Ga2GeTe4 (I-42m, tetragonal) / r²SCAN+rVV10 / spectral reflectance R(λ) at 450 nm 39 % / spectral reflectance R(λ) at 550 nm 35 % / spectral reflectance R(λ) at 633 nm 36 % / spectral reflectance R(λ) at 650 nm 36 %
CrNi5 (P-62m, hexagonal) / r2SCAN / spectral reflectance R(λ) at 450 nm 59 % / spectral reflectance R(λ) at 550 nm 63 % / spectral reflectance R(λ) at 633 nm 69 % / spectral reflectance R(λ) at 650 nm 68 %
SrPd2Sn (Pnma, orthorhombic) / r2SCAN / spectral reflectance R(λ) at 450 nm 50 % / spectral reflectance R(λ) at 550 nm 52 % / spectral reflectance R(λ) at 633 nm 51 % / spectral reflectance R(λ) at 650 nm 50 %
YRuPd2B (P4/mmm, tetragonal) / r2SCAN / spectral reflectance R(λ) at 450 nm 53 % / spectral reflectance R(λ) at 550 nm 56 % / spectral reflectance R(λ) at 633 nm 52 % / spectral reflectance R(λ) at 650 nm 51 %